Zn6As3Br2Cl (Pbam, no. 55); r2SCAN+rVV10; volume of the conventional unit cell 1123 Å³; number of formula units Z 4
TiPt4Al3 (P4/mmm, no. 123); N12; volume of the conventional unit cell 116.8 Å³; number of formula units Z 1
RbCa(NH2)3 (C2/c, no. 15); r²SCAN; volume of the conventional unit cell (44 atoms) 517.0 Å³; volume per atom 11.75 Å³
Lu2PtCoC2 (Pmmm, no. 47); GGA-PBEsol; volume of the conventional unit cell (6 atoms) 88.26 Å³
Al5P4Sb (Imm2, no. 44); PET-MAD-S 1.6 (machine-learned potential); volume of the conventional unit cell 441.5 Å³; number of atoms in the cell 20
La2Ni3MnSi4 (P-4m2, no. 115); GGA-PBEsol; volume of the conventional unit cell (10 atoms) 159.0 Å³; volume per atom 15.90 Å³
In6Ga2SeS7 (Pm, no. 6); r2SCAN+rVV10; volume of the conventional unit cell 374.4 Å³; number of formula units Z 1
CaCu3Ge (P4mm, no. 99); GGA-PBEsol; volume of the conventional unit cell (5 atoms) 82.92 Å³; volume per atom 16.58 Å³
YAgTeSe (P2/m, no. 10); HSE; volume of the conventional unit cell (Z = 2) 215.9 Å³
WCr7N8 (P3m1, no. 156); PET-OMat-S (machine-learned potential); volume of the conventional unit cell 136.1 Å³; number of formula units Z 1
La3Pd2Ge2 (Immm, no. 71); r2SCAN+rVV10; volume of the conventional unit cell 351.7 Å³; number of formula units Z 2; volume per atom 25.12 Å³
Ta2WC2Si (I4mm); GGA-PBEsol; volume of the conventional unit cell (12 atoms) 158.7 Å³
TlAg3Zn8Al4Te16 (P-4m2, no. 115); HSEsol; volume of the conventional unit cell (32 atoms) 956.5 Å³
InSnO3 (R-3); r²SCAN; volume of the conventional unit cell (hexagonal axes, 30 atoms) 453.6 Å³
SrCaAu2 (Amm2, no. 38); BEEF-vdW; volume of the conventional unit cell 232.0 Å³; number of atoms in the cell 8
calcium tungsten oxide (CaWO4) (I41/a, no. 88); r²SCAN; volume of the conventional unit cell (Z = 4) 311.5 Å³
CoCu (P3m1, no. 156); MACE-MPA-0 (machine-learned potential); volume of the conventional unit cell 68.48 Å³; number of atoms in the cell 6
Ge3Si (P63mc); GGA-PBEsol; volume of the conventional unit cell 177.2 Å³; number of atoms in the cell 8
MnSnF6 (R-3, no. 148); r2SCAN+U; volume of the conventional unit cell (hexagonal axes) 346.8 Å³; number of formula units Z 3
CdMg3O4 (P-4m2, no. 115); r²SCAN (remark: doubtful); volume of the conventional unit cell 102.9 Å³; number of formula units Z 1; volume per atom 12.86 Å³
InBN2 (P-4m2, no. 115); GGA-PBE; volume of the conventional unit cell 40.75 Å³; number of formula units Z 1
Cu4SnO5 (I4/m, no. 87); SOGGA; volume of the conventional unit cell 209.7 Å³; number of formula units Z 2
YBi2CuO4Cl2 (I-4m2); HSE; volume of the conventional unit cell 346.8 Å³; number of formula units Z 2; volume per atom 17.34 Å³
Hf2BN (Cmcm); GGA-PBEsol; volume of the conventional unit cell (Z = 4) 193.3 Å³
Li4Co5O10 (C2/m, no. 12); r²SCAN; volume of the conventional unit cell 320.0 Å³; number of atoms in the cell 38
BaCu2S2 (Pnma); HSE; volume of the conventional unit cell (20 atoms) 391.2 Å³
KLiZrF6 (Cmcm, no. 63); r²SCAN; volume of the conventional unit cell (Z = 4) 532.8 Å³
β-nickel monoaluminide; HSE03; volume of the conventional unit cell 23.60 Å³; number of formula units Z 1
PtCoO2 (R-3m); DFT-LDA; volume of the conventional unit cell (hexagonal axes, Z = 3) 118.4 Å³
RaGe4O9 (P-6c2, no. 188); HSE; volume of the conventional unit cell (28 atoms) 404.3 Å³
WPt5 (P-62m, no. 189); GGA-PBEsol; volume of the conventional unit cell 90.22 Å³; number of formula units Z 1
YSc2MgRh4 (R-3m); r²SCAN; volume of the conventional unit cell (hexagonal axes, 24 atoms) 406.1 Å³; volume per atom 16.92 Å³